Simulation summary

| compound | space group | method | bulk modulus [GPa] |
|---|---|---|---|
| LaMgPd4Sb2 | R-3m, #166 | r²SCAN | 100 |
| YFeCuSi2 | I-4m2, #119 | r²SCAN | 123 |
| LaRuIn5 | P4/mmm | r²SCAN | 74 |
| PrMnSi | P4/nmm, #129 | r²SCAN | 73 |
| CrCoRuAl | F-43m, #216 | r²SCAN | 200 |
| Mg16Al13 | I-43m, #217 | r²SCAN | 54 |
| Co3Cr4(PO4)6 | P-1, #2 | r²SCAN+U | 145 |
| Pb2Mn2CrO9 | P-1, #2 | r²SCAN+U | 68 |
| BaI2·2H2O | C2/c | r²SCAN | 24 |
| La2MgCSb | P4/mmm, #123 | r²SCAN | 71 |
| sodium tripolyphosphate | C2/c, #15 | r²SCAN | 49 |
| Ca14LaMg | P4/mmm | r²SCAN | 18 |
| YZr4N4 | C2/m, #12 | r²SCAN | 199 |
| zirconium diselenide | R-3m, #166 | LDA | 37 |
| C1b MnPtSb | - | r²SCAN | 118 |
| Al3Te5 | Pmma, #51 | r²SCAN | 24 |